When Pd3Sr2Si5 (Ibam, orthorhombic) is calculated with r²SCAN, the field gradient Vzz (Sr) is 2.03 ×10²¹ V/m², the field gradient's asymmetry (Sr) is 0.45, the quadrupole coupling size (Sr) is 15.0 MHz and the highest NQR line (Sr) is 2.46 MHz.
We ran r²SCAN on IrZrSr2O6 (I4/m, tetragonal) and found that its field gradient Vzz (Sr) is -3.66 ×10²¹ V/m², its field gradient's asymmetry (Sr) is 0.00, its quadrupole coupling size (Sr) is 27.0 MHz, its highest NQR line (Sr) is 4.50 MHz, its field gradient Vzz (Zr) is 0.16 ×10²¹ V/m² and its field gradient's asymmetry (Zr) is 0.00.
We ran r²SCAN on Sc2Mn2Zn15 (R-3m) and found that its field gradient Vzz (Sc) is 0.13 ×10²¹ V/m², its field gradient's asymmetry (Sc) is 0.00, its quadrupole coupling size (Sc) is 0.680 MHz, its highest NQR line (Sc) is 0.146 MHz, its field gradient Vzz (Mn) is 0.42 ×10²¹ V/m² and its field gradient's asymmetry (Mn) is 0.00.
When CoFe2Ge (P4/mmm, tetragonal) is calculated with r²SCAN, the field gradient Vzz (Fe) is -5.52 ×10²¹ V/m², the field gradient's asymmetry (Fe) is 0.45, the field gradient Vzz (Co) is -2.79 ×10²¹ V/m², the field gradient's asymmetry (Co) is 0.00, the quadrupole coupling size (Co) is 28.4 MHz and the highest NQR line (Co) is 6.08 MHz.